Computed values

## CoIr<sub>2</sub> [I4/mmm, no. 139]
r²SCAN results
unscreened plasma energy of free electrons: 6.26 eV
least unscreened plasma energy over polarisations: 5.10 eV
plasmonic quality −ε1/ε2 at 633 nm: 0.62
sunlight absorbed by an opaque piece: 23 %
daylight through a 10 nm film: 11 %
width of hyperbolic range: 0.00 eV

## Ir<sub>3</sub>Sn<sub>4</sub> [R-3m, no. 166]
r²SCAN results
unscreened plasma energy of free electrons: 5.24 eV
least unscreened plasma energy over polarisations: 2.83 eV
lowest plasmon: 16.50 eV
plasmonic quality −ε1/ε2 at 633 nm: 0.09
sunlight absorbed by an opaque piece: 43 %
daylight through a 10 nm film: 34 %

## NiRh<sub>4</sub>ZnIn<sub>2</sub> [P4/mmm, no. 123]
r²SCAN results
unscreened plasma energy of free electrons: 4.24 eV
least unscreened plasma energy over polarisations: 4.14 eV
lowest plasmon: 17.44 eV
plasmonic quality −ε1/ε2 at 633 nm: 0.15
sunlight absorbed by an opaque piece: 40 %
daylight through a 10 nm film: 22 %

## SrAg<sub>2</sub> [Imma, no. 74]
r²SCAN results
unscreened plasma energy of free electrons: 4.56 eV
least unscreened plasma energy over polarisations: 4.10 eV
lowest plasmon: 7.46 eV
plasmonic quality −ε1/ε2 at 633 nm: 0.66
sunlight absorbed by an opaque piece: 34 %
daylight through a 10 nm film: 34 %